First-principles data

| Crystal | Symmetry | Method | Magnetic moment [μB per atom] |
|---|---|---|---|
| Ba2RuTaO6 | Fm-3m | PBEsol | 0.10 |
| La3Mn4Sn4 | Immm | r2SCAN | 0.00 |
| AcNbO4 | I41/a | PBE0 | 0.00 |
| LiCrTe2 | P-3m1 | PBE | 0.00 |
| CsYZnF6 | Imma | r2SCAN | 0.00 |
| Li2NiF5 | Cm | r2SCAN+U | 0.00 |
| Sr2Cu3 | R-3m | r2SCAN | 0.00 |
| Mg2SbN3 | C2/c | r2SCAN | 0.00 |
| InS (indium(II) sulfide) | R3m | r2SCAN+rVV10 | 0.00 |
| BaZnGeF6 | P21/m | r2SCAN+rVV10 | 0.00 |
| Zn2InGaTe4 | Ama2 | r2SCAN+rVV10 | 0.00 |
| Th2Ni2In | P4/mbm | PBEsol | 0.00 |
| CsLiCdSe2 | P42/mmc | r2SCAN | 0.00 |
| NaZn2InTe4 | I-42m | r2SCAN | 0.00 |
| Sr2HgF6 | P-62m | r2SCAN+rVV10 | 0.00 |
| gamma-manganous sulfide | - | r2SCAN+rVV10 | 0.00 |